- Mg3Ag3Sn (P63/m): r2SCAN meta-GGA cell volume (14 atoms) 273.0 Å³